Computed values

crystal, symmetry, theory, remark, result
GaAlNSb, Pm, PET-OMat-S (machine-learned potential), -, cell volume V 149.3 Å³; number of atoms in the cell 8; volume per atom 18.66 Å³
B2 LaMg, Pm-3m, PBE, -, unit-cell volume 62.42 Å³; number of atoms in the cell 2; volume per atom 31.21 Å³
Na2MgBr2Cl2, Cmmm, r2SCAN+rVV10, -, unit cell volume 346.1 Å³; number of formula units Z 2
C14H18O6, P-1, r2SCAN+rVV10, -, unit cell volume 312.0 Å³; number of formula units Z 1
LiAlTi2O6 (lithium aluminum titanium oxide), Pmm2, PBEsol, -, unit cell volume 130.7 Å³; number of formula units Z 1; volume per atom 13.07 Å³
In4PAs2Sb, I-42m, GFN1-xTB (tight binding), -, cell volume V 465.0 Å³; number of atoms in the cell 16
Pt2InSb (platinum indium antimonide), P-6m2, r2SCAN, -, volume of the unit cell (Z = 1) 81.60 Å³
MgZn3O4 (magnesium zinc oxide), Amm2, PBEsol, -, volume of the conventional unit cell 198.3 Å³; number of atoms in the cell 16
BiSbAlS4I, Cm, HSE06+D3(BJ), -, unit cell volume (16 atoms) 376.7 Å³
KInO2 (potassium indium oxide), P63/mmc, PBEsol, -, cell volume 115.4 Å³; number of atoms in the cell 8
HgAsP, P3m1, AM05, doubtful: it relaxed to a cell whose proportions differ from the given one's by over 8%, conventional cell volume (Z = 1) 76.08 Å³; volume per atom 25.36 Å³
In4PSb3, P3m1, vdW-DF, -, unit cell volume 289.6 Å³; number of atoms in the cell 8
TlAgSb2Te4, R-3m, r2SCAN, -, cell volume (hexagonal axes) 749.3 Å³; number of formula units Z 3; volume per atom 31.22 Å³
NiPdAs4, P21/c, r2SCAN, -, unit cell volume (12 atoms) 204.6 Å³
Ba2GaSe3 (barium gallium selenide), Cmce, r2SCAN, -, unit cell volume (Z = 8) 1611 Å³
TiNbCu4, Amm2, r2SCAN, -, volume of the conventional unit cell 161.7 Å³; number of formula units Z 2